Simulation summary

Al6N2P3As in P3m1 by WC → unit cell volume (Z = 1) 206.6 Å³
Ti2Ru3PtAl2 in P4/mmm by PET-OMAD-S (machine-learned potential) → volume of the conventional unit cell (8 atoms) 110.7 Å³, volume per atom 13.84 Å³
tetragonal Ga5RhZr in P4/mmm, no. 123 by r2SCAN meta-GGA → cell volume (7 atoms) 117.7 Å³
triclinic C15H13BrCl2N2O3 in P-1, no. 2 by r²SCAN+rVV10 → conventional cell volume (72 atoms) 752.4 Å³
rhombohedral Mg2AsI in R3m, no. 160 by PBE+D3(BJ) → cell volume V (hexagonal axes) 367.7 Å³, number of formula units Z 3
hexagonal Be2Ru3Y in P6/mmm, no. 191 by DFT-LDA → volume of the unit cell (Z = 1) 82.86 Å³
hexagonal GaTi2 in P6_3/mmc, no. 194 by MACE-MPA-0 (a learned potential that was trained on PBE), at its own relaxed structure and not DFT's → unit cell volume 97.50 Å³, number of atoms in the cell 6, volume per atom 16.25 Å³
tetragonal LaAsO4 in I4_1/a, no. 88 by GGA-PBEsol → conventional cell volume 315.1 Å³, number of formula units Z 4, volume per atom 13.13 Å³
monoclinic Ag4Br2ClF2 in C2/m, no. 12 by r2SCAN meta-GGA → unit cell volume (18 atoms) 377.5 Å³, volume per atom 20.97 Å³
tetragonal MgAgSbO4 in I-4, no. 82 by HSE06 hybrid DFT → unit-cell volume (14 atoms) 241.9 Å³
monoclinic Ba2N2Br in C2/c, no. 15 by PET-MAD-S 1.6 (machine-learned potential) → unit-cell volume 505.9 Å³, number of atoms in the cell 20
rhombohedral Mn2SSe2 in R-3m, no. 166 by rev-vdW-DF2 → cell volume V (hexagonal axes, 15 atoms) 275.7 Å³